Within r2SCAN with spin–orbit coupling, BiSe2 (C2/m) (remark: The undoped crystal's own electrons and holes change the coefficient by 10 μV/K or more up to 10¹⁹ per cm³ at 600 K and up to 10²⁰ at 900 K, and the second set's often at heavier doping and lower temperature too. Those values, of which some even have their sign reversed, hang on the gap, and on giving electrons and holes the same relaxation time. r2SCAN usually makes a gap too narrow. HSE06 gives these bands a gap of 0.45 eV) is found to have an intrinsic Seebeck coefficient at 300 K with DOS scattering of -438 μV K⁻¹, an intrinsic Seebeck coefficient at 600 K with DOS scattering of -262 μV K⁻¹ and an intrinsic Seebeck coefficient at 900 K with DOS scattering of -178 μV K⁻¹.
Within WC, TiNbTa8Mo2 (No. 2) is found to have a density of states within about 0.4 eV of the Fermi energy of 1.126 states/eV per atom.
FeNi3 (No. 65) was studied in r2SCAN, where its Fe 3d partial density of states at the Fermi level per eV per Fe atom equals 0.54 and its Ni 3d partial density of states at the Fermi level per eV per Ni atom equals 0.74.
Na2LiSb (F-43m) was studied in r2SCAN+rVV10, where its ΔEf equals -0.6 eV per atom.
Within r2SCAN, ZrRhIn2 (No. 139) is found to have an interband ε2 at 3 eV of 18 and an interband ε2 at 5 eV of 9.2.
Electrons in KErS2 (R-3m) was studied in HSE06, where its thermoelectric power at 900 K and a carrier density of 1e+18 cm⁻³ equals -676 μV K⁻¹, its thermoelectric power at 900 K and a carrier density of 1e+19 cm⁻³ equals -478 μV K⁻¹, its thermoelectric power at 900 K and a carrier density of 1e+20 cm⁻³ equals -283 μV K⁻¹ and its thermoelectric power at 900 K and a carrier density of 1e+21 cm⁻³ equals -115 μV K⁻¹.
The (110) surface of ZrSi2O6 (C2/c) (ending in O over ZrO, from the bulk band edges) was studied in HSE06, where its surface ionisation energy equals 8.2 eV.
Within PBEsol, a (110) thin film of LaYRuCu (approximately 7 Å thick, with Ag on the outermost Cu sites) is found to have a vacuum work function of 3.3 eV.
Cu3Mo4O12 (No. 148) was studied in HSE06, where its calculated band gap equals 0.3 eV.
Co4Pt3 (No. 139) was studied in r2SCAN (remark: metallic, and in good metals electrons carry most of the heat), where its PBEsol Wiedemann-Franz electronic thermal conductivity κel at 300 K equals 150 W m-1 K-1, its Pugh ratio (K/G) equals 2.65, its vl equals 4.81 km/s, its transverse acoustic velocity equals 2.41 km/s, its average sound velocity equals 2.70 km/s, its Debye temperature TD equals 343 K and its theoretical minimum κL equals 0.97 W m-1 K-1.
Silver substituting for tungsten in 2H-WSe2 was studied in r2SCAN+rVV10 with HSE06 band edges (remark: further charges may be stable), where its zero-phonon transition energy for electron capture by the q = 0 defect equals 0.82 eV, its Franck–Condon relaxation energy on electron trapping by the 0 charge state equals 0.08 eV, its free-to-bound emission peak (radiative electron capture, initial q = 0) equals 0.74 eV and its emission bandwidth at 300 K for electron capture by a center of charge 0 equals 0.15 eV.
PbBiS2F (No. 129) was studied in r2SCAN+rVV10, where its net magnetization equals 0.0 μ_B/atom.
Within r2SCAN, Mg3WN3 (No. 63) is found to have a phonon band centre of 375 1/cm, a Debye temperature from the mean phonon frequency of 720 K, a largest phonon band gap of 0 1/cm, a zero-point energy (ZPE) of 69.8 meV/atom and a gravimetric heat capacity at constant volume (298 K) of 0.439 kJ/(kg K).
Within r2SCAN+rVV10, the (0001) surface plane of trigonal SbI3 (top layer 3 I, then 2 Sb) is found to have a cleavage energy of 13.5 meV/Å^2 and a direction-averaged surface stress (tensile positive) of 0.0 N/m.
Cr3Si-type Mo3Al was studied in r2SCANh, where its atomic volume equals 15 Å3/atom.
the BiCa–amorphous ZrO2 interface was studied in r2SCAN with HSE06 band edges (remark: a learned potential made the glass; doubtful), where its Schottky barrier to the valence band equals 4.326 eV.
Within r2SCAN+rVV10, Pb(SCN)2 (No. 15) is found to have an electric field gradient (EFG) Vzz at lead nuclei of 7.27 ×10²¹ V/m², a lead electric field gradient (EFG) asymmetry parameter of 0.38, an electric field gradient (EFG) Vzz at carbon nuclei of -3.39 ×10²¹ V/m², a carbon electric field gradient (EFG) asymmetry parameter of 0.16, an electric field gradient (EFG) Vzz at nitrogen nuclei of -3.84 ×10²¹ V/m² and a nitrogen electric field gradient (EFG) asymmetry parameter of 0.26.
Within r2SCAN, Pb3Sn2S2Se3 (No. 160) is found to have an atomic volume of 27 Å3/atom.
Within RPBE, AgVO2(IO3)2 (No. 56) (remark: it relaxed far from the starting structure) is found to have an atomic volume of 19 Å3/atom.
Within r2SCAN, Pr3Ni6Ga2 (Im-3m) is found to have a Pr 5d partial density of states at the Fermi level per eV per Pr atom of 0.81, a Ni 3d partial density of states at the Fermi level per eV per Ni atom of 0.44, a Ga 4s partial density of states at the Fermi level per eV per Ga atom of 0.033 and a Ga 4p partial density of states at the Fermi level per eV per Ga atom of 0.72.
The (100) surface plane of Ba2ZnSe3 (No. 62) (top layer a half-occupied layer of Ba, then Se) was studied in r2SCAN+rVV10, where its E − E_VBM of occupied surface states equals 0.13 eV and its direction-averaged surface stress (tensile positive) equals 0.2 N/m.
Zr2NiRuBi2 (No. 122) was studied in r2SCAN, where its incompressibility equals 127 GPa.
Within r2SCAN+U, FeGaF5 (No. 71) is found to have a Néel temperature of 0.98 K, a magnetic transition temperature from mean-field theory (MFT) of 7.7 K, a Curie–Weiss θ of -12 K, an energy span of the magnon dispersion of 1.2 meV and a maximum magnon velocity v_max of 0.63 km/s.
Within HSE06, LaCu4In (No. 216) is found to have a calculated widest band gap in the vicinity of the Fermi level of 0.407 eV and a calculated gap between the highest occupied and lowest unoccupied levels of 0.407 eV.